K2GaAlSe4 [I-4, No. 82]
functional: r2SCAN+rVV10
conventional cell volume: 447.4 Å³
number of formula units Z: 2

Mg2Hg2ZnCd3S8 [Pm, No. 6]
functional: GGA-PBEsol
remark: doubtful: it relaxed to a cell whose proportions differ from the given one's by over 8%
conventional cell volume: 377.4 Å³
number of atoms in the cell: 16